BaLu2S4 (space group Cmcm) by DFT (r2SCAN) -> density 5.92 g/cm³, energy above competing phases 34 meV/atom, cohesive energy 5.61 eV/atom [observed: BaLu2S4 (CaFe2O4 type, Pnma): density 5.99 g/cm³ (X-ray density)]
monoclinic SbO2F (space group P2_1/c, monoclinic) by r2SCAN+rVV10 -> density 5.94 g/cm³, energy above competing phases -14 meV/atom, cohesive energy 4.14 eV/atom
tetragonal KLiS (space group P4/nmm, tetragonal) by r2SCAN+rVV10 -> density 2.04 g/cm³, energy above competing phases -51 meV/atom, cohesive energy 3.32 eV/atom
Tl2CdHfSe4 (space group I-42m) by r2SCAN+rVV10 -> density 7.59 g/cm³, energy above competing phases 72 meV/atom, cohesive energy 3.82 eV/atom
orthorhombic KNbWO6 (space group Imma, orthorhombic) by DFT (r2SCAN) -> density 4.93 g/cm³, energy above competing phases 22 meV/atom, cohesive energy 6.17 eV/atom
tetragonal Mn2TlAsS (space group I4mm, tetragonal) by DFT (r2SCAN) -> density 6.05 g/cm³, energy above competing phases 9 meV/atom, cohesive energy 3.49 eV/atom
cubic Ni2HfO4 (space group Fd-3m, cubic) by r2SCAN+U -> density 7.59 g/cm³, energy above competing phases 130 meV/atom
rhombohedral UTc2 (space group R-3m, rhombohedral) by DFT (r2SCAN) -> density 13.48 g/cm³, cohesive energy 6.04 eV/atom, states at Fermi level 1.54 per eV per atom
LiBaAuSbAs (space group P4/nmm) by DFT (r2SCAN) -> density 7.26 g/cm³, energy above competing phases 42 meV/atom, cohesive energy 3.33 eV/atom, states at Fermi level 0.22 per eV per atom
orthorhombic LaAuO3 (space group Pbcm, orthorhombic) by DFT (r2SCAN) -> density 8.43 g/cm³, cohesive energy 5.27 eV/atom
rhombohedral Ge3Ir2Te3 (space group R-3, rhombohedral) by r2SCAN+D4 -> density 9.03 g/cm³
rhombohedral Li3BiBr6 (space group R3, rhombohedral) by DFT (r2SCAN) -> density 4.41 g/cm³, energy above competing phases 19 meV/atom